Calculated properties

Compound  Symmetry  Theory  Result
Lu2PbBr2 (lutetium lead bromide)  R-3m  HSE06+D3(BJ)  conventional cell volume (hexagonal axes) 434.1 Å³; number of atoms in the cell 15
As2 Be1 P2 Pb2 Zn1  P1  PBEsol  unit-cell volume 185.7 Å³; number of formula units Z 1
CaF2  Fm-3m  PBEsol  cell volume 159.3 Å³; number of atoms in the cell 12
As2 B5 P1 Sb2  Imm2  mBEEF  conventional cell volume 296.5 Å³; number of atoms in the cell 20
B1 Cs1 S4 Si1  I-4  r²SCAN  unit cell volume 371.7 Å³; number of atoms in the cell 14
rock-salt strontium oxide  -  PBE+D3(BJ)  cell volume 139.5 Å³; number of formula units Z 4
Ag1 F1 O1 Sr1  P4/nmm  PET-OMat-S (machine-learned potential)  volume of the unit cell 127.9 Å³; number of formula units Z 2
NaCuZrSe3  Pnma  HSE06  volume of the unit cell 545.0 Å³; number of atoms in the cell 24
AgCd3VO6  R-3c  PBE+U  cell volume (hexagonal axes) 888.4 Å³; number of formula units Z 6; volume per atom 13.46 Å³
TiSn3O8  Immm  HSE06  unit cell volume (Z = 2) 279.0 Å³
MoCr2Si6  C222  r²SCAN  unit-cell volume 220.0 Å³; number of atoms in the cell 18
B3 P2 Sb1  P3m1  PBEsol  unit cell volume 81.41 Å³; number of atoms in the cell 6